{"formula": "RbTlIn₂Cl₄", "sg": "P2/m, #10", "case": "+2.4% biaxial strain in the (010) plane", "xc": "r²SCAN", "first-shell In bond distance (max.) [Å]": 3.306, "out-of-plane strain ε⊥ for the (010) orientation [%]": -2.715}